First-principles data

DFT (r2SCAN) predicts that monoclinic Sr3TlSn3Bi (Pm, monoclinic) has a calculated density of 6.40 g/cm³, an energy of cohesion of 3.04 eV per atom and a D(E_F) of 0.45 per eV per atom. DFT (r2SCAN) predicts that tetragonal MnNi2Be2 (I4mm, tetragonal) has a calculated density of 6.48 g/cm³, an energy of cohesion of 4.34 eV per atom and a D(E_F) of 0.504 per eV per atom. DFT (r2SCAN) gives tetragonal SrPbI (P4/nmm, tetragonal) a calculated density of 6.44 g/cm³, an energy of cohesion of 3.13 eV per atom and a D(E_F) of 0.37 per eV per atom. DFT (r2SCAN) gives tetragonal Sm5Pd2Sb (I4/mcm, tetragonal) a calculated density of 8.36 g/cm³, a ΔE vs. competing phases of 22 meV/atom and a D(E_F) of 0.85 per eV per atom. DFT (r2SCAN) predicts that orthorhombic Sr6Ni2Sn (Immm, orthorhombic) has a calculated density of 4.07 g/cm³, an energy of cohesion of 2.75 eV per atom and a D(E_F) of 0.50 per eV per atom. r²SCAN+U gives monoclinic Ag2NiF6 (C2/m, monoclinic) a calculated density of 5.43 g/cm³, a ΔE vs. competing phases of 72 meV/atom and a D(E_F) of 0.02 per eV per atom. r²SCAN+rVV10 predicts that monoclinic VMoO5F (Pm, monoclinic) has a calculated density of 4.27 g/cm³, a ΔE vs. competing phases of 35 meV/atom and an energy of cohesion of 5.61 eV per atom. DFT-PBEsol predicts that hexagonal ThCo2H6 (P6/mmm, hexagonal) has a calculated density of 8.59 g/cm³ and a D(E_F) of 0.28 per eV per atom.